r2SCAN meta-GGA gives CaNi2Si [Cmcm, orthorhombic] a quadrupole coupling size (Ni) of 15.2 MHz, a highest NQR line (Ni) of 8.08 MHz, a field gradient Vzz (Si) of 3.12 ×10²¹ V/m² and a field gradient's asymmetry (Si) of 0.09. r2SCAN meta-GGA gives Cu2RuGa [P4/mmm, tetragonal] a quadrupole coupling size (Ru) of 98.5 MHz, a highest NQR line (Ru) of 29.6 MHz, a field gradient Vzz (Ga) of 6.96 ×10²¹ V/m², a field gradient's asymmetry (Ga) of 0.00, a quadrupole coupling size (Ga) of 28.8 MHz and a highest NQR line (Ga) of 14.4 MHz. r2SCAN meta-GGA predicts that ordered CaZn2Ge0.5Si1.5 [P-4m2, tetragonal] has a quadrupole coupling size (Ge) of 57.8 MHz and a highest NQR line (Ge) of 9.64 MHz. r2SCAN meta-GGA predicts that Zn4GaAl4 [I4/mmm] has a quadrupole coupling size (Ga) of 9.72 MHz, a highest NQR line (Ga) of 4.86 MHz, a field gradient Vzz (Al) of -0.43 ×10²¹ V/m², a field gradient's asymmetry (Al) of 0.14, a quadrupole coupling size (Al) of 1.51 MHz and a highest NQR line (Al) of 0.452 MHz. r2SCAN meta-GGA predicts that CaIn2Sn6 [C2/m, monoclinic] has a quadrupole coupling size (In) of 92.5 MHz and a highest NQR line (In) of 14.2 MHz. r2SCAN+U predicts that K2NaCeCl6 [P21/c] has a quadrupole coupling size (Na) of 0.278 MHz and a highest NQR line (Na) of 0.150 MHz. r2SCAN meta-GGA gives ZrNbNi2Ge4 [P4mm] a quadrupole coupling size (Nb) of 35.6 MHz, a highest NQR line (Nb) of 5.94 MHz, a field gradient Vzz (Ni) of 0.82 ×10²¹ V/m², a field gradient's asymmetry (Ni) of 0.97, a quadrupole coupling size (Ni) of 3.20 MHz and a highest NQR line (Ni) of 1.83 MHz. r2SCAN meta-GGA predicts that Y2MgIr5B2 [P4/mbm, tetragonal] has a quadrupole coupling size (B) of 0.302 MHz and a highest NQR line (B) of 0.154 MHz. r2SCAN meta-GGA predicts that NaMg2TcN4 [Pmn21, orthorhombic] has a quadrupole coupling size (Mg) of 3.90 MHz, a highest NQR line (Mg) of 1.09 MHz, a field gradient Vzz (Tc) of -5.66 ×10²¹ V/m², a field gradient's asymmetry (Tc) of 0.06, a quadrupole coupling size (Tc) of 17.6 MHz and a highest NQR line (Tc) of 2.94 MHz. r2SCAN meta-GGA predicts that Sr2Rh2As2N [C2/m] has a quadrupole coupling size (N) of 1.30 MHz and a highest NQR line (N) of 1.24 MHz. r2SCAN+rVV10 predicts that Ba2Au3ZnSb4 [P-4m2, tetragonal] has a quadrupole coupling size (Zn) of 3.85 MHz and a highest NQR line (Zn) of 1.16 MHz. r2SCAN meta-GGA gives SrNiIn [Pnma, orthorhombic] a quadrupole coupling size (Ni) of 6.63 MHz, a highest NQR line (Ni) of 3.35 MHz, a field gradient Vzz (In) of -7.48 ×10²¹ V/m², a field gradient's asymmetry (In) of 0.16, a quadrupole coupling size (In) of 140 MHz and a highest NQR line (In) of 23.2 MHz.